Computed values

HSE06+SOC predicts that delafossite AgInO₂ has an undoped Seebeck coefficient at 900 K in the density-of-states scattering model of -858 μV/K.
HSE06 predicts that RuSeS(111) in #198 (outermost layer 3 S, subsurface Se, from the bulk band edges) has a surface electron affinity (EA) of 5.29 eV.
r²SCAN gives Li₈Pr₇Ge₁₀ in #65 a Pr 5d PDOS at EF (states/eV/Pr atom) of 0.23, a Ge 4s PDOS at EF (states/eV/Ge atom) of 0.006 and a Ge 4p PDOS at EF (states/eV/Ge atom) of 0.17.
r2SCAN-L predicts that Ru₂CoPt₄Cu in #123 (-1.5% (001) biaxial strain, out-of-plane dimension fixed) has a mean density of states in a window of roughly ±0.2 eV centred on EF of 0.939 states/eV per atom, a spin polarization around the Fermi energy of -14.99 % and a largest local spin magnetic moment μ_spin of 1.934 μB.